Simulation summary

| Formula | Space group | Theory | Remark | Result |
|---|---|---|---|---|
| Al2O8SbTa | Imm2 | r2SCAN+rVV10 | - | unit-cell volume (24 atoms) 245.0 Å³ |
| Ga4In8P7Sb5 | C2 | PET-OMAD-S (machine-learned potential) | - | cell volume V (Z = 2) 1293 Å³ |
| BaS4Se2Ta2 | Cm | MACE-MPA-0 (machine-learned potential) | - | cell volume V 510.4 Å³; number of atoms in the cell 18 |
| LaO6OsSr2 | P2_1/c | r2SCAN | - | unit cell volume 295.8 Å³; number of formula units Z 2 |
| TaOBr3 | P42/mnm | r2SCAN+rVV10 | - | unit cell volume 515.6 Å³; number of formula units Z 4 |
| strontium iodide | P6_3/mmc | r2SCAN | - | volume of the unit cell (Z = 2) 235.2 Å³; volume per atom 39.20 Å³ |
| AgNaO6Rb2Ti2 | C2 | MACE-MPA-0 (machine-learned potential) | - | unit cell volume 381.7 Å³; number of formula units Z 2 |
| CaO6PbTi2 | P4/mmm | r2SCAN | - | unit cell volume 118.5 Å³; number of atoms in the cell 10; volume per atom 11.85 Å³ |
| Al2Br4ClI | P1 | rVV10 | doubtful: it relaxed to a cell whose proportions differ from the given one's by over 8% | conventional cell volume 227.7 Å³; number of formula units Z 1 |
| ordered Ga0.75Al0.25Sb | P-43m | SevenNet-0+D3(BJ) (machine-learned potential) | - | unit cell volume 231.4 Å³; number of atoms in the cell 8 |
| Y2SbO2 | I4/mmm | r2SCAN | - | unit-cell volume (Z = 2) 196.2 Å³ |
| chalcopyrite copper gallium telluride | I-42d | vdW-DF-C09 | - | volume of the conventional unit cell 445.4 Å³; number of atoms in the cell 16; volume per atom 27.84 Å³ |
| thallium lead iodide | I4/mcm | LDA | - | conventional cell volume (20 atoms) 837.0 Å³; volume per atom 41.85 Å³ |
| RuPt | R-3m | r2SCAN | - | unit cell volume (hexagonal axes, 6 atoms) 86.34 Å³ |
| AgCdCuSe4Sn | I-4 | HSE06 | - | conventional cell volume (Z = 2) 424.4 Å³ |
| AlGa2InO6 | R3 | PBEsol | - | cell volume (hexagonal axes) 309.2 Å³; number of formula units Z 3 |
| At2CsFr | P4/mmm | PBEsol | - | volume of the conventional unit cell 200.4 Å³; number of atoms in the cell 4 |
| Ag2ScSn | Cmcm | r2SCAN | - | conventional cell volume 985.0 Å³; number of formula units Z 12; volume per atom 20.52 Å³ |
| HfNiSi4Ti2 | P4/mmm | SevenNet-0 (machine-learned potential) | doubtful: it relaxed to a cell whose proportions differ from the given one's by over 8% | unit cell volume (8 atoms) 114.0 Å³ |
| Ba6S2Se3Te | C2/m | PET-OMAD-S (machine-learned potential) | - | unit cell volume (Z = 2) 845.7 Å³; volume per atom 35.24 Å³ |
| KMnSe2 | I-4m2 | PET-OMat-S (machine-learned potential) | - | volume of the conventional unit cell 215.7 Å³; number of formula units Z 2 |
| Co2Si3W | P-4m2 | HSE06 | - | volume of the conventional unit cell (6 atoms) 79.21 Å³ |
| Hf2TiNiSi8 | Pm | PET-OMat-S (machine-learned potential) | - | conventional cell volume (Z = 1) 184.1 Å³ |
| Cs3O2Rb | Pm | r2SCAN | - | cell volume V 188.9 Å³; number of formula units Z 1; volume per atom 31.48 Å³ |
| B1 hafnium nitride | - | PBEsol | - | unit cell volume (Z = 4) 90.94 Å³ |
| B4NbW | P6/mmm | r2SCAN | - | unit cell volume 53.76 Å³; number of formula units Z 1 |
| AlCl2P2Sb | P2/m | PBEsol | - | conventional cell volume 131.8 Å³; number of formula units Z 1; volume per atom 21.96 Å³ |
| ordered Hg0.5Zn0.5S | Cm | PET-MAD-S 1.6 (machine-learned potential) | - | cell volume (16 atoms) 361.2 Å³ |
| Al2CS | I-42d | r2SCAN+rVV10 | - | volume of the conventional unit cell (16 atoms) 241.8 Å³ |
| Fe5Ni4 | I4/mmm | r2SCAN | - | cell volume V 203.8 Å³; number of formula units Z 2 |
| Nb3Se8Zr | R-3m | rev-vdW-DF2 | - | volume of the conventional unit cell (hexagonal axes, 36 atoms) 828.4 Å³ |
| AlInO8W2 | Cm | PBEsol | - | unit-cell volume 260.6 Å³; number of formula units Z 2; volume per atom 10.86 Å³ |